[DFT-PBE] Ta₂Hf₃Mg₂O₁₃ (space group #1): total magnetic moment = 0.00 μB per formula unit
[r²SCAN+U] CuRbO (space group #139): total spin moment = 0.00 μB per formula unit